compound	method	result
SrPd2(111) (Fd-3m) on top of Ag2BaS2(0001) (P-3m1)	r2SCAN+rVV10	shortest distance across the interface 2.60 Å; interface dipole barrier -1.93 eV
Sc5Si3(0001) (P63/mcm) on top of GaP(111)B (F-43m)	r2SCAN+rVV10	shortest distance across the interface 2.48 Å; interface dipole barrier -1.46 eV
I-4 ZnIn2Te4(100) on F-43m AlSb(100)	r2SCAN+rVV10	shortest distance across the interface 2.63 Å
Fm-3m Al(111) on Pnma Ca2Si(001)	r2SCAN+rVV10	shortest distance across the interface 2.51 Å; interface dipole barrier 1.43 eV
Pm-3m NiAl(110) on Pbcn AlTaO4(010)	r2SCAN+rVV10	shortest distance across the interface 1.89 Å; interface dipole barrier 1.07 eV
Pd3B(001) (Pnma) on top of NdRhO3(100) (Pnma)	r2SCAN+rVV10	shortest distance across the interface 1.35 Å; interface dipole barrier 0.637 eV
Ba2Nb5O9(001) (P4/mmm) on top of BaTiO3(100) (Amm2)	r2SCAN+rVV10	shortest distance across the interface 2.14 Å; interface dipole barrier -1.95 eV
Mo3Ge(100) (Pm-3n) on top of PbS(100) (Fm-3m)	r2SCAN+rVV10	shortest distance across the interface 2.39 Å; interface dipole barrier 0.0574 eV
LaRh2(100) (Fd-3m) on top of Cu2ZnSnS4(100) (I-4)	r2SCAN+rVV10	shortest distance across the interface 2.33 Å; interface dipole barrier -2.19 eV
PtCoO2(0001) (R-3m) on top of AlGaN2(100) (Pmc21) [wurtzite (11-20)]	r2SCAN+rVV10	shortest distance across the interface 2.08 Å; interface dipole barrier -0.114 eV
Cmc21 SrBi2Ta2O9(100) on Pnma BaI2(100)	r2SCAN+rVV10	shortest distance across the interface 2.77 Å
SiO2(101) (P41212) on top of Nb2O5(100) (C2/c)	r2SCAN+rVV10	shortest distance across the interface 1.63 Å
Au(100) (Fm-3m) on top of Bi2O2Te(112) (I4/mmm), lattice match 4	r2SCAN+rVV10	shortest distance across the interface 2.83 Å; interface dipole barrier 1.16 eV
Ag3Sn(001) (Pmmn) on top of LiBr(100) (Fm-3m)	r2SCAN+rVV10	shortest distance across the interface 3.00 Å; interface dipole barrier 0.505 eV
CuBr(100) (F-43m) on top of Ga2AsP(001) (P-4m2) [zincblende (100)], lattice match 4	r2SCAN+rVV10	minimum film–substrate interatomic distance 2.16 Å
Im-3m Mo(110) on Fm-3m ZrO2(111)	r2SCAN+rVV10	shortest distance across the interface 2.10 Å; interface dipole barrier 0.56 eV
Cmcm TiSi2(010) on I-42d CuAlTe2(110)	r2SCAN+rVV10	shortest distance across the interface 2.36 Å; interface dipole barrier -0.950 eV
BaTiSi3O9(0001) (P-6c2) on top of CdSnP2(101) (I-42d)	r2SCAN+rVV10	shortest distance across the interface 1.61 Å; interface dipole barrier 1.69 eV
P4mm PbTiO3(210) on Fd-3m ZnGa2O4(100)	r2SCAN+rVV10	shortest distance across the interface 1.96 Å
TaN(10-11) (P-6m2) on top of GeS(100) (Pnma)	r2SCAN+rVV10	shortest distance across the interface 2.41 Å; interface dipole barrier 0.54 eV
AuSn(10-11) (P63/mmc) on top of HfO2(111) (Fm-3m)	r2SCAN+rVV10	shortest distance across the interface 2.17 Å; interface dipole barrier 0.51 eV
C(111) (Fd-3m) on top of MgO(100) (Fm-3m)	r2SCAN+rVV10	shortest distance across the interface 1.48 Å
Ti2AlN(0001) (P63/mmc) on top of La2TiO5(001) (Pnma)	r2SCAN+rVV10	shortest distance across the interface 2.02 Å; interface dipole barrier 3.00 eV
Pt(110) (Fm-3m) on top of BaTiO3(100) (P4mm), lattice match 3	r2SCAN+rVV10	shortest distance across the interface 2.08 Å; interface dipole barrier 0.750 eV
Fm-3m Rh(111) on R-3 MnTiO3(0001)	r2SCAN+rVV10	shortest distance across the interface 2.24 Å; interface dipole barrier 1.87 eV
YCu5(10-10) (P6/mmm) on top of Cs2S(101) (Pnma)	r2SCAN+rVV10	shortest distance across the interface 2.22 Å; interface dipole barrier 3.05 eV
Pr(0001) (P63/mmc) on top of BP(111)B (F-43m)	r2SCAN+rVV10	shortest distance across the interface 2.95 Å; interface dipole barrier -1.59 eV
As(0001) (R-3m) on top of WS2(0001) (P63/mmc)	r2SCAN+rVV10	shortest distance across the interface 3.54 Å; interface dipole barrier -0.06 eV
P-6m2 WN(10-12) on Pnma CaZrO3(010)	r2SCAN+rVV10	shortest distance across the interface 1.96 Å; interface dipole barrier 1.34 eV
LiBr(100) (Fm-3m) on top of Cu3NbS4(100) (P-43m)	r2SCAN+rVV10	shortest distance across the interface 2.45 Å
Pnma BaBr2(101) on Fd-3m Si(111)	r2SCAN+rVV10	shortest distance across the interface 2.39 Å
P4/mmm FeNi(101) on P-3m1 Ge2Sb2Te5(0001)	r2SCAN+rVV10	shortest distance across the interface 2.58 Å; interface dipole barrier 0.77 eV